Computed values

We ran r²SCAN+rVV10 on PbAs3 [R-3m] and found that its E_f is 0.0 eV per atom.

In experiments on Li2WO4 (R-3), the formation enthalpy is -1603.7 kJ/mol (hexagonal, 298 K). When Li2WO4 [R-3] is calculated with r2SCAN, the E_f is -2.4 eV per atom.

As measured, AlN (P63mc) has a formation enthalpy of -318 kJ/mol (hexagonal, 298.15 K). We ran PBEsol on wurtzite AlN [P63mc] and found that its E_f is -1.5 eV per atom.

When Li2BaTiSe4 [Fddd] is calculated with PBE, the E_f is -1.4 eV per atom.

When K2Pd3S4 [Fmmm] is calculated with r²SCAN+rVV10, the E_f is -0.8 eV per atom.

When MnNiAs [P63mc] is calculated with r2SCAN, the E_f is -0.4 eV per atom.

We ran r²SCAN+rVV10 on FeRhO3 [R-3] and found that its E_f is -1.3 eV per atom.

We ran r²SCAN+rVV10 on Rb2PtS2 [Immm] and found that its E_f is -1.1 eV per atom.